First-principles data

DFT (r2SCAN) run on orthorhombic Sr2LaAu intermetallic [#38] finished: cohesion energy = 3.11 eV per atom, mass density = 5.01 g/cc, formation energy with SOC = -0.382 eV per atom
DFT (r2SCAN) run on cubic Fe4RhPd intermetallic [#216] finished: slope of ln(magnetic moment) vs. ln(volume) = 0.46, bulk modulus = 184 GPa
DFT (r2SCAN) run on gamma''-NbNi3 [I4/mmm] finished: C11 = 316 GPa, C12 = 200 GPa, C13 = 176 GPa, C33 = 333 GPa, C44 = 123 GPa, C66 = 120 GPa
DFT (r2SCAN) run on tetragonal ordered TiCu2Ga0.5Al0.5 [#123] finished: formation energy = -0.30 eV per atom
RPBE run on half-Heusler TiNiSn (100) finished: hydrogen adsorption energy calculated with the RPBE functional = -0.61 eV
DFT (r2SCAN) run on trigonal TiCr2SiC4 [#156] finished: unit-cell parameter a = 3.207 Å, unit cell dimension c = 9.777 Å, mass density = 4.348 g/cc, mean distance to the closest neighbouring atom = 1.907 Å
r²SCAN+rVV10 run on rhombohedral yttrium indium gallium iodide (YIn2GaI6) [#146] finished: 4p-projected electron count per Ga site in the occupied bands = 1.1, 5p-projected electron count per I site in the occupied bands = 5.3, occupied I 5p band centre relative to the VBM = -2.17 eV
DFT-PBEsol run on tetragonal YCoIn5 intermetallic [#123] finished: DOS within ~0.2 eV of EF = 0.338 states/eV per atom
hybrid DFT (HSE06) run on defect spinel Zn2Ti3O8, V_Zn center (remark: further charges may be stable) finished: (2+/2-) level relative to the valence band maximum = 1.56 eV, (2+/2-) level's depth below the conduction band minimum = 2.85 eV
DFT (r2SCAN) run on orthorhombic Mg2(PO4)Cl [#33] finished: effective mass of holes in the b direction = 20 m₀, effective mass of holes in the a direction = 25 m₀, hole effective mass along [001] = 25 m₀
DFT-PBEsol run on KGeAs [R3m] finished: θD^el = 268.8 K
DFT-PBEsol run on tetragonal ordered Ir3Si0.5Ge0.5 [#121], [001] axis strained uniaxially by +2.25% (remark: without LO-TO splitting) finished: highest optical phonon frequency at Γ = 389 1/cm
DFT (r2SCAN) run on YS/4H-SiC(000-1) finished: energy per unit interface area = 1.41 J/m²
DFT (r2SCAN) run on hexagonal holmium rhodium boride (HoRh3B2) [#191] finished: imaginary part of the interband dielectric function at 3 eV = 13, imaginary part of the interband dielectric function at 5 eV = 8.1
DFT (r2SCAN) run on monoclinic platinum silver boride (Pt3AgB) [#12] finished: formation energy = -0.26 eV per atom
DFT (r2SCAN) run on MgHf3O [Cmcm] finished: formation energy = -1.02 eV per atom
hybrid DFT (HSE06) run on monoclinic FeP3O11 (11-1) [#15], O-terminated, with half a plane of O, O, P, half a plane of O, O, O and P beneath, from the bulk band edges finished: surface electron affinity = 6.75 eV
r²SCAN+U run on monoclinic ZnMnO(PO4) [#15] finished: mass density = 4.25 g/cc
DFT (r2SCAN) run on cubic ZrNiAuIn intermetallic [#216] finished: wavelength of the dip in reflectivity = 610 nm, reflectance at the dip = 41 %
hybrid DFT (HSE06) run on C11H15N5O6 [P21] finished: calculated smallest direct gap = 2.85 eV, calculated SOC-corrected band gap = 2.85 eV
DFT (r2SCAN) run on cubic barium iridium oxide (Ba2IrO6) [#225] finished: formation energy = -1.75 eV per atom
r²SCAN and HSE06 run on triclinic Cu2Mg(PO4)2 [#1] (remark: signs depend on the cell's orientation) finished: piezoelectric strain constant d11 = -2.6 pC/N, piezoelectric strain constant d12 = 3.3 pC/N, piezoelectric strain constant d13 = 3.0 pC/N, piezoelectric strain constant d14 = -3.9 pC/N, piezoelectric strain constant d15 = 0.3 pC/N, piezoelectric strain constant d16 = 2.9 pC/N
DFT (r2SCAN) run on rhombohedral nickel aluminum oxide (NiAl3O6) [#146] finished: bulk elastic modulus = 245 GPa
DFT (r2SCAN) run on LaFe2Si [R-3m] finished: closest Fe–Si contact distance = 2.38 Å, closest La–Fe contact distance = 2.89 Å